DFT results

1. LaAu2GeSi in I4mm: WC unit-cell volume (10 atoms) 198.3 Å³, volume per atom 19.83 Å³
2. Bi3Se4 in R-3m: rev-vdW-DF2 unit cell volume (hexagonal axes) 611.3 Å³, number of atoms in the cell 21
3. Si3GeS6Se2 in P1: rVV10 (remark: doubtful: it relaxed to a cell whose proportions differ from the given one's by over 8%) unit-cell volume (12 atoms) 309.8 Å³
4. Ti3CN2 in I4/mmm: MACE-MPA-0 (machine-learned potential) unit cell volume (Z = 2) 117.2 Å³, volume per atom 9.768 Å³
5. Pb2Cd5SeTe6 in R3m: GGA-PBEsol unit cell volume (hexagonal axes, 42 atoms) 1179 Å³
6. HgBrCl in Cmc21: r²SCAN+rVV10 conventional cell volume 354.0 Å³, number of formula units Z 4
7. ZrMoSeSTe2 in P3m1: rev-vdW-DF2 unit-cell volume (6 atoms) 143.9 Å³
8. LiGdHg14Be4Se20 in P1: r²SCAN+rVV10 unit-cell volume 1037 Å³, number of formula units Z 1, volume per atom 25.93 Å³
9. TaMo2W3 in P4/mmm: r²SCAN cell volume V (6 atoms) 96.73 Å³
10. MgHf4Zr5 in P4/mmm: GGA-PBEsol volume of the conventional unit cell 220.2 Å³, number of formula units Z 1, volume per atom 22.02 Å³
11. V2Mo2Al3 in R-3m: r²SCAN volume of the unit cell (hexagonal axes) 303.4 Å³, number of atoms in the cell 21
12. CsBiO2 in Pbcm: r²SCAN+rVV10 unit cell volume 382.2 Å³, number of formula units Z 4
13. PbF3 in R-3m: r²SCAN+rVV10 cell volume (hexagonal axes, 24 atoms) 346.8 Å³
14. Mg3PCl3 in Pm-3m: DFT-LDA unit cell volume (Z = 1) 135.1 Å³, volume per atom 19.30 Å³
15. VCrFeAl in F-43m: r²SCAN unit-cell volume 199.2 Å³, number of formula units Z 4
16. Pb2SnTiO6 in Pmm2: PET-MAD-S 1.6 (machine-learned potential) unit-cell volume 132.4 Å³, number of atoms in the cell 10
17. LuIn3 in Pm-3m: rSCAN unit cell volume (4 atoms) 94.50 Å³
18. Sr5GeAs2 in P21/c: r²SCAN conventional cell volume 1078 Å³, number of formula units Z 4, volume per atom 33.69 Å³
19. TaRuRhGe in I-4m2: PET-OMat-S (machine-learned potential) conventional cell volume 120.2 Å³, number of atoms in the cell 8, volume per atom 15.02 Å³
20. Zr4Fe7Ge6 in Im-3m: GGA-PBEsol (remark: doubtful) cell volume (34 atoms) 477.3 Å³
21. AuPd4 in R-3m: GGA-PBE volume of the unit cell (hexagonal axes) 239.2 Å³, number of atoms in the cell 15, volume per atom 15.95 Å³
22. L21 NbRu2Al: r²SCAN+rVV10 cell volume 231.9 Å³, number of formula units Z 4, volume per atom 14.50 Å³
23. MgCs2SiTeSe3 in Cm: PET-OMat-S (machine-learned potential) volume of the conventional unit cell 562.4 Å³, number of atoms in the cell 16
24. L12 NbRu3 in Pm-3m: GGA-PBE unit-cell volume 58.96 Å³, number of formula units Z 1
25. Ta3VCr8 in P-4m2: r²SCAN-L unit cell volume (Z = 1) 159.7 Å³, volume per atom 13.31 Å³
26. Nb5S2 in I4/mmm: vdW-DF-C09 unit cell volume (Z = 2) 233.4 Å³, volume per atom 16.67 Å³
27. TiSiC2 in P63mc: GGA-PBEsol volume of the conventional unit cell (Z = 2) 92.45 Å³
28. CdHg3ZnS5 in R3m: DFT-LDA cell volume (hexagonal axes) 702.6 Å³, number of formula units Z 3
29. Ni2BiSbAs2 in P21: r²SCAN unit-cell volume (Z = 2) 224.5 Å³
30. Sr3Ir2H12 in P-3m1: r²SCAN unit cell volume (Z = 1) 198.6 Å³, volume per atom 11.68 Å³
31. SrSnTe2 in R-3m: HSE volume of the unit cell (hexagonal axes) 423.0 Å³, number of formula units Z 3, volume per atom 35.25 Å³
32. BeTe (beryllium telluride) in P-3m1: r²SCAN+rVV10 cell volume V (Z = 2) 94.32 Å³